First-principles data

When 2H-SnS2 [P-3m1] (+0.8% uniaxial strain along [11-20]) is calculated with rev-vdW-DF2, the cell volume per atom is 23.1 Å^3/atom.
When orthorhombic LiCs$_{2}$GeCl$_{5}$ [Cmc2$_{1}$] is calculated with r2SCAN+rVV10, the hole effective mass along [100] is 1.9 m₀, the m*$_{h}$,∥c is 3.2 m₀ and the b-axis hole mass m$_{h}$,b is 29 m₀.
When triclinic FeCO$_{7}$S [P$\bar{1}$] is calculated with r2SCAN+U+rVV10, the monolayer thickness excluding van der Waals radii is 9.64 Å, the interlayer distance in the bulk crystal is 7.87 Å and the minimum interatomic separation between neighbouring layers is 2.99 Å.
When rhombohedral ScMgSe$_{2}$ [R$\bar{3}$m] is calculated with r²SCAN, the electron occupation of the 3d subshell per scandium atom is 1.9, the Sc 3d-band center vs. E$_{F}$ (occupied states) is -3.08 eV, the electron occupation of the 4p subshell per selenium atom is 5.1 and the Se 4p-band center vs. E$_{F}$ (occupied states) is -5.12 eV.